Calculated properties

r²SCAN+U, harmonic, at constant volume run on orthorhombic AlBO₅Ti (space group Pnnm, orthorhombic) finished: vibrational heat capacity Cv at 298 K from r2SCAN+U harmonic phonons = 120.8 J/(mol K)
PBEsol+DMFT run on orthorhombic In₂Pd₆SbSn (space group Pmm2, orthorhombic) finished: Sommerfeld constant = 11.42 mJ/(mol K²)
r²SCAN run on Nb2CAs MAX phase (space group P63/mmc) finished: ΔSC = 0.15 meV, superconducting gap spread = 29 %, λL = 46 nm, SC coherence length (ξ) = 620 nm, Sommerfeld constant γ including the electron-phonon factor (1 + λ) = 4.5 mJ/(K² mol of formula units), N(EF) for both spins = 0.33 per eV per atom; vs measured: Sommerfeld coefficient 4.72 mJ/(mol K²) (MAX phase, low-temperature heat capacity)
r²SCAN run on orthorhombic cobalt monophosphide (CoP) (space group Pnma, orthorhombic) finished: energy above the ground-state hull = 0.0 meV atom⁻¹, cohesive energy (E_coh) = 4.56 eV/atom, DOS at EF = 0.31 per eV per atom, bare Sommerfeld coefficient = 1.46 mJ/(mol K²), crystal density = 6.60 g/cm³; vs measured: density 6.24 g/cm³ (MnP type)
r²SCAN run on Ag4In3 (space group I4/mmm) finished: energy above the ground-state hull = 44 meV atom⁻¹, cohesive energy (E_coh) = 2.68 eV/atom, DOS at EF = 0.29 per eV per atom, bare Sommerfeld coefficient = 4.76 mJ/(mol K²), crystal density = 9.19 g/cm³
PBEsol+DMFT run on orthorhombic P₂TaV (space group Pmc2₁, orthorhombic) finished: Sommerfeld constant = 4.828 mJ/(mol K²)
r²SCAN run on Sc6RhPd2 (space group Immm) finished: energy above the ground-state hull = 65 meV atom⁻¹, cohesive energy (E_coh) = 4.82 eV/atom, DOS at EF = 0.80 per eV per atom, bare Sommerfeld coefficient = 17.01 mJ/(mol K²), crystal density = 5.37 g/cm³
PET-OMAD-S (machine-learned potential) run on cubic PRhRu (space group F4̄3m, cubic) finished: minimum optical phonon frequency ω_min at the Γ point (imaginary modes negative) = 216.0 1/cm, average linear CTE at room temperature = 8.163 ppm/K, Grüneisen coefficient at a temperature of 300 K = 1.919, heat capacity at constant pressure (300 K) = 67.98 J/(mol K), absolute entropy at 298.15 K = 80.85 J/(mol K)
r²SCAN+rVV10, quasi-harmonic to first order, at constant pressure, with the electrons' part, if any run on CaCd2As2 (space group P-3m1) finished: r2SCAN isobaric heat capacity at room temperature = 122.5 J/(mol K)
r²SCAN run on rhombohedral Al₂Fe₂V₃ (space group R3̄m, rhombohedral) finished: cohesive energy (E_coh) = 4.60 eV/atom, DOS at EF = 0.42 per eV per atom, bare Sommerfeld coefficient = 7.00 mJ/(mol K²), crystal density = 5.89 g/cm³
r²SCAN run on post-perovskite calcium metastannate (CaSnO3) finished: molar heat capacity at constant volume at 50 K = 10.5 J/(mol K), molar heat capacity at constant volume at 100 K = 36.0 J/(mol K), molar heat capacity at constant volume at 200 K = 77.0 J/(mol K), molar heat capacity at constant volume at 298 K = 97.5 J/(mol K), molar heat capacity at constant volume at 600 K = 116.5 J/(mol K), molar heat capacity at constant volume at 1000 K = 121.5 J/(mol K)
r²SCAN run on rhombohedral Na₆P₄Pb₃S₁₆ (space group R3m, rhombohedral) finished: molar heat capacity at constant volume at 50 K = 226 J/(mol K), molar heat capacity at constant volume at 100 K = 412 J/(mol K), molar heat capacity at constant volume at 200 K = 577 J/(mol K), molar heat capacity at constant volume at 298 K = 644 J/(mol K), molar heat capacity at constant volume at 600 K = 699 J/(mol K), molar heat capacity at constant volume at 1000 K = 713 J/(mol K)
r²SCAN run on tetragonal Ga₂RhRu (space group P4/mmm, tetragonal) finished: minimum optical phonon frequency ω_min at the Γ point (imaginary modes negative) = 97.91 1/cm, average linear CTE at room temperature = 10.49 ppm/K, linear thermal expansivity normal to the c-axis at room temperature = 10.14 ppm/K, αc at room temperature = 11.20 ppm/K, Grüneisen coefficient at a temperature of 300 K = 2.391, heat capacity at constant pressure (300 K) = 97.00 J/(mol K)
r²SCAN+rVV10 run on monoclinic P₂Se₃Sn₆Te (space group C2/m, monoclinic) finished: energy above the ground-state hull = 83 meV atom⁻¹, cohesive energy (E_coh) = 3.43 eV/atom, DOS at EF = 0.37 per eV per atom, bare Sommerfeld coefficient = 10.6 mJ/(mol K²), crystal density = 6.18 g/cm³, formation energy with SOC = -0.216 eV/atom
r²SCAN, harmonic, at constant volume run on tetragonal InLi₄Zn₃ (space group P4̄m2, tetragonal) finished: Cv (r2SCAN, harmonic, T = 298 K) = 179.2 J/(mol K)
r²SCAN run on orthorhombic Co₂NbZr₂ (space group Immm, orthorhombic) finished: energy above the ground-state hull = 114 meV atom⁻¹, cohesive energy (E_coh) = 5.59 eV/atom, DOS at EF = 0.81 per eV per atom, bare Sommerfeld coefficient = 9.50 mJ/(mol K²), crystal density = 7.75 g/cm³
a learned potential, harmonic, on a structure that the potential relaxed and DFT didn't run on monoclinic F₂H₄N₂Si (space group C2/m, monoclinic) finished: MLIP ratio of the top to the bottom of the first phonon gap (1 if gapless) = 1.13, EZP (ML potential) = 203.3 meV atom⁻¹, harmonic lattice entropy at 298 K from ML force field phonons = 81.0 J/(mol K)
PBEsol+DMFT run on HfTiSe2Te2 (space group P3m1) finished: Sommerfeld constant = 4.674 mJ/(mol K²)
r²SCAN run on monoclinic AlSnTi₄ (space group C2/m, monoclinic) finished: energy above the ground-state hull = 69 meV atom⁻¹, cohesive energy (E_coh) = 4.57 eV/atom, DOS at EF = 0.56 per eV per atom, bare Sommerfeld coefficient = 7.98 mJ/(mol K²), crystal density = 5.35 g/cm³, formation energy with SOC = -0.308 eV/atom
r²SCAN run on Ba3Zn5 (space group P63/mmc) finished: energy above the ground-state hull = 10 meV atom⁻¹, cohesive energy (E_coh) = 1.89 eV/atom, DOS at EF = 0.67 per eV per atom, bare Sommerfeld coefficient = 12.72 mJ/(mol K²), crystal density = 5.55 g/cm³
r²SCAN run on MgZnGa2 (space group Cmcm) finished: energy above the ground-state hull = 56 meV atom⁻¹, cohesive energy (E_coh) = 2.28 eV/atom, DOS at EF = 0.27 per eV per atom, bare Sommerfeld coefficient = 2.56 mJ/(mol K²), crystal density = 5.43 g/cm³
r²SCAN run on monoclinic Li₂O₆TeW (space group P2₁/c, monoclinic) finished: vibrational contribution to the entropy at 50 K = 16 J/(mol K), vibrational contribution to the entropy at 100 K = 52 J/(mol K), vibrational contribution to the entropy at 200 K = 129 J/(mol K), vibrational contribution to the entropy at 298 K = 196 J/(mol K), vibrational contribution to the entropy at 600 K = 343 J/(mol K), vibrational contribution to the entropy at 1000 K = 463 J/(mol K)
r²SCAN+rVV10 run on hexagonal Bi₂Ho₆Mn (space group P6̄2m, hexagonal) finished: energy above the ground-state hull = 0.0 meV atom⁻¹, DOS at EF = 0.35 per eV per atom, bare Sommerfeld coefficient = 7.38 mJ/(mol K²), crystal density = 9.74 g/cm³, net non-4f magnetic moment = 1.1 μB per formula unit, formation energy with SOC = -0.557 eV/atom
r²SCAN+rVV10, harmonic run on tetragonal CuMg₂ScTe₄ (space group I4̄2m, tetragonal), element: Cu finished: ω_upper/ω_lower of the lowest phonon gap (r2SCAN, 1 if none) = 1.49, ZPVE (r²SCAN) = 26.9 meV atom⁻¹, r2SCAN vibrational entropy at 298 K = 322.4 J/(mol K), copper phonon band centre ωav (r2SCAN) = 111 1/cm, r²SCAN average force constant of copper = 54 N/m, RMS displacement of Cu along one axis at 0 K (r2SCAN) = 0.057 Å